| Compound | Symmetry | Case | Functional | Remark | Result |
|---|---|---|---|---|---|
| Ca$_{2}$Y$_{3}$Se$_{6}$ | C2/m | - | r2SCAN+rVV10 | - | daylight transmission at 10 nm thickness 91 %; width of the photon-energy range with hyperbolic dispersion 0.02 eV; mean imaginary part of the interband dielectric function from 800 to 2500 nm 0.05 |
| TlGeI$_{3}$ | Pnma | - | r2SCAN+rVV10 | - | elastic modulus c$_{44}$ 12.5 GPa; elastic modulus c$_{55}$ 11.4 GPa; elastic modulus c$_{66}$ 18.2 GPa |
| Ba5AuP2O | Cmc21 | - | r2SCAN+rVV10 | - | calculated band gap with SOC 0.00 eV |
| RbMgAsI$_{6}$ | P312 | Li substituting for Mg | hybrid DFT (HSE06) | further charges may be stable | acceptor ionization energy (0/-) 0.66 eV; trap depth E$_{c}$ − E$_{t}$ (0/-) 2.56 eV |
| AcHg$_{2}$F$_{8}$ | I422 | - | DFT (r2SCAN) | - | heat of formation -2.46 eV/atom |
| Ba$_{2}$AuAl$_{4}$Ge$_{3}$ | P$\bar{4}$m2 | - | DFT (r2SCAN) | - | reflectance dip wavelength 620 nm; reflectivity at the dip wavelength 53 % |
| Co$_{2}$N (dicobalt nitride) | Pnnm | double counting: fixed, bands: pbesol, kelvin: 600 | PBEsol+DMFT at 600 K with a fixed double counting, paramagnetic | - | DMFT bandgap E$_{g}$ in the PM phase 0.0 eV; DMFT mass enhancement 1.69; Sommerfeld coefficient γ per formula unit from DMFT 15.1 mJ/(mol K²); DMFT long-time local moment along one axis in the paramagnetic state, maximum over sites 0.33 μB; largest single-axis instantaneous local moment from dynamical mean-field theory 1.56 μB |
| Pd8Bi2Se | Immm | - | DFT (r2SCAN) | - | color coordinate L* 78; CIELAB a* 2; b* value 8; chroma C* 8 |
| Nb$_{2}$Pd$_{9}$Sb | P4/mmm | - | DFT (r2SCAN) | - | mean imaginary part of the interband dielectric function from 800 to 2500 nm 48 |
| Ta3Nb | Cmcm | - | DFT (r2SCAN) | - | heat of formation 0.00 eV/atom |
| ordered Cd$_{0.6}$Hg$_{0.4}$S$_{0.8}$Te$_{0.2}$ | Imm2 | (010) slab, 8.5 Å thin film | vdW-DF2 | - | surface IP 5.31 eV |
| sinoite (disilicon dinitride oxide) | - | - | DFT (r2SCAN) | - | mass-specific heat capacity at 300 K 0.679 J g⁻¹ K⁻¹ |